{"compound": "ordered Cs0.5K0.5C4N3", "space_group": "Cm", "method": "DFT (PBEsol)", "remark": "doubtful: two programs disagree under PBEsol", "m_h* (harmonic average over directions) [m₀]": 6.879}